According to r2SCAN, La0.46Hf0.4Sc0.14O1.7 glass (remark: a learned potential made the glass) has a dielectric constant κ (static) of 21.629.
At the HSE06 level, orthorhombic CdSeO3 (cadmium selenite) [Pnma, no. 62] shows a theoretical direct gap Eg^dir of 4.84 eV and a theoretical band gap in the presence of spin-orbit coupling of 4.69 eV.
According to r2SCAN, hexagonal intermetallic SrFe2In9 [P6/mmm, no. 191] has a nearest-neighbour Fe–In distance of 2.57 Å and a nearest-neighbour Sr–In distance of 3.80 Å.
According to r2SCAN, MgIr2Zn3Si2 [P3m1] has an EFG tensor eigenvalue Vzz for Mg of -0.66 ×10²¹ V/m², an EFG asymmetry parameter η at the Mg site of 0.00, a magnitude of CQ(Mg) of 3.17 MHz and a highest ν_NQR(Mg) of 0.950 MHz.
At the r2SCAN level, La2Au4InSn3 [P-4m2] shows an EFG tensor eigenvalue Vzz for La of 4.48 ×10²¹ V/m², an EFG asymmetry parameter η at the La site of 0.44, a magnitude of CQ(La) of 22.3 MHz, a highest ν_NQR(La) of 4.68 MHz, an EFG tensor eigenvalue Vzz for In of -9.71 ×10²¹ V/m² and an EFG asymmetry parameter η at the In site of 0.00.
At the r²SCAN+U level, monoclinic Ba6Y2Fe4O15 (barium yttrium iron oxide) [P2/c, no. 13] shows a magnetization M of 0.0 μB/atom.
At the r²SCAN+rVV10 level, Si0.57B0.43OxNy glass (N/(N+O) = 0.17) (remark: a learned potential made the glass) shows a harmonic lattice specific heat CV at 100 K of 0.264 J/g·K, a harmonic lattice specific heat CV at 150 K of 0.416 J/g·K, a harmonic lattice specific heat CV at 200 K of 0.551 J/g·K, a harmonic lattice specific heat CV at 250 K of 0.670 J/g·K, a harmonic lattice specific heat CV at room temperature of 0.774 J/g·K and a harmonic lattice specific heat CV at 400 K of 0.938 J/g·K.
At the r2SCAN level, monoclinic Ca2HfNbAs4 (calcium hafnium niobium arsenide) [P2/m, no. 10] shows a magnitude of CQ(Nb) of 33.2 MHz and a highest ν_NQR(Nb) of 5.31 MHz.